According to r²SCAN, U2N2Se (P-3m1) has a U-6d N(EF) per eV per U atom of 0.13, a U-5f N(EF) per eV per U atom of 1.72, a N-2p N(EF) per eV per N atom of 0.032 and a Se-4p N(EF) per eV per Se atom of 0.082. At the r²SCAN+U level, Fe2PdO5 (C2/c, No. 15) shows a net magnetization of 0.00 Bohr magnetons per atom. At the r²SCAN level, a statistically disordered mixed crystal of GdLaCuO4 (I4/mmm, No. 139) shows an average nearest-neighbor distance d(Gd–O) of 2.28 angstrom and an average nearest-neighbor distance d(La–O) of 2.37 angstrom. According to r²SCAN+rVV10, Ni2ZrTe3 (P21/m, No. 11) (remark: metallic, and in good metals electrons carry most of the heat) has a Pugh ratio (K/G) of 2.01, a longitudinal sound velocity of 2.81 km/s, a transverse speed of sound of 1.54 km/s, an average elastic wave velocity vm of 1.72 km/s, a Debye temperature of 177 K and a minimum lattice thermal conductivity κ_min of 0.39 W/m·K. According to r²SCAN+rVV10, the 1T-PtS2(0001) surface (P-3m1, No. 164) (S termination above Pt) has a change in distance of the outermost S atoms from the slab midplane on relaxation of 0.04 angstrom. According to r²SCAN, tetragonal Nb5Ge3 has a mean Bader effective charge QB of Nb of 0.71 e and a mean Bader effective charge QB of Ge of -1.19 e. According to r²SCAN, Ti4Mo2Au3C3 (C2/c, No. 15) has a 2p orbital population per C atom (occupied states) of 3.3 and a carbon 2p band centre (filled states only, Fermi level at zero) of -4.36 eV. According to r²SCAN, Ca2La3Si3O13 (P63/m, No. 176) has a net magnetization of 0.05 Bohr magnetons per atom. According to r²SCAN, V3Si (I-42m, No. 121) has a 3d orbital population per V atom (occupied states) of 4.0, a vanadium 3d band centre (filled states only, Fermi level at zero) of -1.59 eV, a 3p orbital population per Si atom (occupied states) of 3.2 and a silicon 3p band centre (filled states only, Fermi level at zero) of -3.44 eV. According to r²SCAN+rVV10, bcc Cr(110) on a tetragonal VNi3(112) substrate has a work of interfacial separation of 4.97 J m⁻², a shortest distance across the interface of 2.43 angstrom and a work function of Cr minus that of VNi3 of -0.58 eV. According to r²SCAN, Ca2Ni4Ge3Sb (P-4m2) has a Vzz at the Ca nucleus of 0.78 ×10²¹ V/m², a ηQ(Ca) of 0.34, a Ca quadrupolar coupling magnitude of 0.773 MHz, a highest pure quadrupole resonance frequency of calcium of 0.164 MHz, a Vzz at the Sb nucleus of -20.0 ×10²¹ V/m² and a ηQ(Sb) of 0.00. At the HSE06+SOC level, electron carriers in KLa2NbO6 (C2/m, No. 12) shows a Seebeck coefficient at 900 K and a carrier concentration of 1e+18 cm⁻³ of -729 μV K⁻¹, a Seebeck coefficient at 900 K and a carrier concentration of 1e+19 cm⁻³ of -530 μV K⁻¹, a Seebeck coefficient at 900 K and a carrier concentration of 1e+20 cm⁻³ of -332 μV K⁻¹ and a Seebeck coefficient at 900 K and a carrier concentration of 1e+21 cm⁻³ of -137 μV K⁻¹. At the r²SCAN level, GeO2 (I-4m2, No. 119) shows an elastic constant C11 of 51.7 GPa, an elastic constant C12 of 29.2 GPa, an elastic constant C13 of 11.8 GPa, an elastic constant C33 of 42.8 GPa, an elastic constant C44 of 23.1 GPa and an elastic constant C66 of 16.7 GPa. According to r²SCAN, Hf2BTe (R-3m, No. 166) has an unscreened Drude plasma energy of 4.19 eV, a minimum unscreened plasma energy over polarizations of 1.61 eV, a lowest plasmon energy ħω_pl of 18.49 eV, an opaque-surface solar absorptance α_sol of 54 %, a daylight transmission at 10 nm thickness of 37 % and a hyperbolic spectral bandwidth Δ(ħω) of 0.54 eV. According to rev-vdW-DF2, YAuGe (P63mc, No. 186) has an E_f of -0.89 eV per atom. According to r²SCAN, Ca4Mg3H14 (P-62m) (remark: signs depend on the cell's orientation) has a piezoelectric modulus d11 of -8.5 pC/N. According to PET-OMat-S (machine-learned potential), FeAu3F7 (Cmmm) (remark: doubtful: it relaxed to a cell whose proportions differ from the given one's by over 8%) has an arithmetic mean of the Voigt and Reuss shear moduli of 6.91 GPa, a Hill-averaged Young's modulus of 18.03 GPa, a Hill-averaged Poisson ratio of 0.305, a longitudinal wave velocity of the polycrystalline aggregate of 1.983 km/s, a speed of sound (shear waves, polycrystal) of 1.051 km/s and a Debye temperature (elastic) of 131.5 K. At the r²SCAN level, La2Pt3Si (Pmm2, No. 25) shows an ε″ (interband, 0.5 eV) of 56, an ε″ (interband, 0.75 eV) of 54, an ε″ (interband, 1 eV) of 39, an ε″ (interband, 1.25 eV) of 29, an ε″ (interband, 1.5 eV) of 20 and an ε″ (interband, 2 eV) of 14. At the HSE06+SOC level, electrons in Ca2Sb2S5 (P21/c) shows a peak τ-scaled power factor σS²/τ at room temperature of 19 ×10¹⁰ W/(m K² s), a peak τ-scaled power factor σS²/τ at 600 K of 30 ×10¹⁰ W/(m K² s) and a peak τ-scaled power factor σS²/τ at 900 K of 37 ×10¹⁰ W/(m K² s). At the r²SCAN level, Li2CuNpSe4 (P2/m) shows an energy above the convex hull of 94 meV/atom, a cohesive energy per atom of 3.82 eV per atom and a ρ_calc of 6.20 g/cm³. At the r²SCAN level, ZnUO4 (Cmmm, No. 65) shows a mean Bader effective charge QB of Zn of 1.43 e, a mean Bader effective charge QB of U of 3.01 e and a mean Bader effective charge QB of O of -1.11 e. At the r²SCAN+D3(BJ) level, NbNO2F6 (C2/m, No. 12) (at 1.5 GPa) (remark: doubtful) shows a lattice parameter a of 8.674 angstrom, a b of 5.844 angstrom, a lattice constant c of 4.882 angstrom, a mean NN distance of 1.671 angstrom, a maximum distance from F to its first-shell neighbors of 1.908 angstrom and a relative volume change of -6.258 %. At the r²SCAN+rVV10 level, Ca2SCl2 (R-3m, No. 166) shows an electron effective mass in the ab plane of 0.60 m_e and an effective electron mass in the c direction of 4.9 m_e. At the HSE level, AcPuTe2 (R-3m) shows a calculated VBM–CBM gap of 0.00 eV.